At the HSE06 with spin–orbit coupling level, holes in trigonal WMoSe4 (P-3m1) shows a Seebeck coefficient at 900 K (doping 1e+18 per cm³) of 624 μV/K, a Seebeck coefficient at 900 K (doping 1e+19 per cm³) of 432 μV/K, a Seebeck coefficient at 900 K (doping 1e+20 per cm³) of 237 μV/K and a Seebeck coefficient at 900 K (doping 1e+21 per cm³) of 89 μV/K.
According to r2SCAN+U+rVV10, triclinic Tl2AgVBr6 (P-1) has a calculated band gap of 1.27 eV.
According to r2SCAN meta-GGA, Sr3MgSb2O9 (P-3m1) has a nearest neighbours (Sb–O) of 1.92 Å, a nearest neighbours (Mg–O) of 2.04 Å and a nearest neighbours (Sr–O) of 2.77 Å.
At the r2SCAN+U level, monoclinic CaNiGe2O6 (P21/c) shows an energy above hull of 22 meV/atom and a density of 4.85 g/cm³.
According to HSE06 hybrid DFT, cubic Li3Sn (Fm-3m) (under an applied pressure of 3 GPa) has a volume of 16.1 Å³ per atom.
At the r2SCAN meta-GGA level, orthorhombic V4As2N (Pbam) shows a magnetisation of 0.080 T and a spin polarisation at Fermi level of 4 %.
According to r2SCAN meta-GGA, orthorhombic CsRbTlBi (Imm2) (remark: doubtful: the gap is so narrow that the bands may be crossed or inverted) has a calculated band gap of 0.07 eV.
At the r2SCAN+U level, a random substitutional alloy of CaCoxMg1−xSi2O6 (x = 0.5) (C2/c) shows a density of 3.51 g/cm³ and a volume above Vegard's law of 0.0 %.